r²SCAN+rVV10 run on germanium ditelluride (GeTe2) [I-42d, tetragonal], at a temperature of 600 K finished: lattice thermal conductivity (a) = 0.52 W/(m K), lattice thermal conductivity (b) = 0.52 W/(m K), lattice thermal conductivity (c) = 0.86 W/(m K)